Simulation summary

At the r²SCAN level, PbSn (P-6m2, No. 187) shows a unit cell volume of 154.3 Å³ and a number of atoms in the cell of 4.

At the PET-MAD-S 1.6 (machine-learned potential) level, Y3RuPb3Ge2 (P-62m, No. 189) shows a unit cell volume (Z = 1) of 212.8 Å³ and a volume per atom of 23.64 Å³.

According to rev-vdW-DF2, Ta4Pb4C5Ge3 (P3m1, No. 156) has a volume of the unit cell (Z = 1) of 317.1 Å³.

According to PET-OMAD-S+D3(BJ) (machine-learned potential), Mo2SSe3 (P3m1, No. 156) has a cell volume of 108.2 Å³, a number of atoms in the cell of 6 and a volume per atom of 18.03 Å³.

According to PBE+U, Eu6Pt13Ga4 (Im-3m) has a volume of the unit cell of 926.4 Å³, a number of formula units Z of 2 and a volume per atom of 20.14 Å³.

According to r²SCAN, La3FeSiS7 (P63) has a unit-cell volume of 535.9 Å³, a number of formula units Z of 2 and a volume per atom of 22.33 Å³.

At the r²SCAN level, TaPtIn (F-43m) shows a cell volume (Z = 4) of 241.0 Å³ and a volume per atom of 20.08 Å³.

According to HSE, Sr2Sn3O8 (C2/m, No. 12) has a unit cell volume of 387.0 Å³, a number of formula units Z of 2 and a volume per atom of 14.88 Å³.